Task: estimate the r2SCAN result for TaNbNiRh [P4mm].
Answer: electric field gradient V<sub>zz</sub> at Ta 1.40 ×10²¹ V/m², EFG asymmetry parameter η at the Ta site 0.00, size of the Ta NMR quadrupolar coupling C<sub>Q</sub> 107 MHz, Ta NQR frequency ν<sub>NQR</sub> (highest line) 23.0 MHz, electric field gradient V<sub>zz</sub> at Nb 2.63 ×10²¹ V/m² and EFG asymmetry parameter η at the Nb site 0.00

Q: What does r²SCAN+rVV10 give for Cs<sub>3</sub>Rb<sub>4</sub>NaI<sub>8</sub> [R-3m]?
A: The electric field gradient V<sub>zz</sub> at Cs is 2.23 ×10²¹ V/m², the EFG asymmetry parameter η at the Cs site is 0.62, the size of the Cs NMR quadrupolar coupling C<sub>Q</sub> is 0.185 MHz, the Cs NQR frequency ν<sub>NQR</sub> (highest line) is 0.038 MHz, the electric field gradient V<sub>zz</sub> at Na is -0.072 ×10²¹ V/m² and the EFG asymmetry parameter η at the Na site is 0.01.

Task: estimate the r2SCAN result for AgAu4Zn7 [P-1].
Answer: electric field gradient V<sub>zz</sub> at Ag -11.0 ×10²¹ V/m² and EFG asymmetry parameter η at the Ag site 0.76

Task: estimate the r2SCAN result for Cm<sub>2</sub>Ti<sub>2</sub>O<sub>5</sub>S<sub>2</sub> [I4/mmm].
Answer: electric field gradient V<sub>zz</sub> at Ti 2.67 ×10²¹ V/m², EFG asymmetry parameter η at the Ti site 0.00, size of the Ti NMR quadrupolar coupling C<sub>Q</sub> 16.0 MHz, Ti NQR frequency ν<sub>NQR</sub> (highest line) 3.42 MHz, electric field gradient V<sub>zz</sub> at S 1.22 ×10²¹ V/m² and EFG asymmetry parameter η at the S site 0.01

Q: What does r²SCAN+rVV10 give for Li<sub>2</sub>BeI<sub>4</sub> [I-42m]?
A: The electric field gradient V<sub>zz</sub> at Li is 0.00 ×10²¹ V/m², the electric field gradient V<sub>zz</sub> at Be is 0.023 ×10²¹ V/m², the EFG asymmetry parameter η at the Be site is 0.00, the size of the Be NMR quadrupolar coupling C<sub>Q</sub> is 0.030 MHz, the Be NQR frequency ν<sub>NQR</sub> (highest line) is 0.015 MHz and the electric field gradient V<sub>zz</sub> at I is 28.4 ×10²¹ V/m².

Q: What does r2SCAN give for Sr<sub>3</sub>MgRh<sub>2</sub>O<sub>9</sub> [P-3m1]?
A: The electric field gradient V<sub>zz</sub> at Mg is -0.02 ×10²¹ V/m², the electric field gradient V<sub>zz</sub> at Rh is -0.98 ×10²¹ V/m² and the EFG asymmetry parameter η at the Rh site is 0.00.

Q: What does r2SCAN give for Rb2TiF6 [P63mc]?
A: The electric field gradient V<sub>zz</sub> at Ti is 0.71 ×10²¹ V/m², the EFG asymmetry parameter η at the Ti site is 0.00, the size of the Ti NMR quadrupolar coupling C<sub>Q</sub> is 4.26 MHz and the Ti NQR frequency ν<sub>NQR</sub> (highest line) is 0.913 MHz.

Q: What does r2SCAN give for SrRhPdSb2 [P4/nmm]?
A: The electric field gradient V<sub>zz</sub> at Sr is 0.83 ×10²¹ V/m², the EFG asymmetry parameter η at the Sr site is 0.00, the size of the Sr NMR quadrupolar coupling C<sub>Q</sub> is 6.14 MHz, the Sr NQR frequency ν<sub>NQR</sub> (highest line) is 1.02 MHz, the electric field gradient V<sub>zz</sub> at Rh is -3.42 ×10²¹ V/m² and the EFG asymmetry parameter η at the Rh site is 0.00.